First-principles data

Compound, Symmetry, Functional, Result
VNi2Ru2Si3, P-4m2, GGA-PBEsol, cell volume (Z = 1) 96.20 Å³
AlIrO4, "Cmmm, no. 65", GGA-PBEsol, volume of the unit cell (Z = 2) 118.2 Å³
MnFe2O4 (manganous ferrite), "Imma, no. 74", r2SCAN+U, volume of the conventional unit cell 306.9 Å³; number of formula units Z 4
SiC (carborundum), "P6_3, no. 173", HSE, volume of the unit cell 791.2 Å³; number of formula units Z 38
Bi3Ir8S3Sb5Se5, "R3, no. 146", r²SCAN, unit cell volume (hexagonal axes) 1442 Å³; number of atoms in the cell 72
Ca2O6SiTi, "P2_1/c, no. 14", HSE, unit-cell volume 201.4 Å³; number of atoms in the cell 20; volume per atom 10.07 Å³
Ba2CmTiO6, Fm-3m, r²SCAN, unit cell volume 590.8 Å³; number of atoms in the cell 40
Cd3MgO4, "P3m1, no. 156", GGA-PBEsol, volume of the conventional unit cell 121.8 Å³; number of formula units Z 1
BiI2SbTe2, "Pm, no. 6", DFT-LDA, cell volume V (Z = 1) 211.7 Å³
LiTiO3, P4mm, MACE-MPA-0 (machine-learned potential), unit-cell volume (Z = 1) 59.75 Å³
cubic perovskite CaMoO3, "Pm-3m, no. 221", r²SCAN, volume of the conventional unit cell 60.86 Å³; number of atoms in the cell 5
BaRe2O8 (barium perrhenate), "P-3m1, no. 164", r²SCAN, unit cell volume (11 atoms) 204.8 Å³; volume per atom 18.62 Å³
AlInO4Sr, "Pnma, no. 62", r²SCAN, unit cell volume 407.7 Å³; number of formula units Z 4; volume per atom 14.56 Å³
Bi5Sn3Tb, "P3m1, no. 156", r2SCAN+rVV10, conventional cell volume (Z = 2) 621.5 Å³
CGe8Sn, "R3m, no. 160", GFN1-xTB (tight binding), "volume of the unit cell (hexagonal axes, Z = 3) 680.8 Å³"
Cu2O11Ta3Ti, "Cc, no. 9", r2SCAN+U, unit-cell volume 821.4 Å³; number of formula units Z 4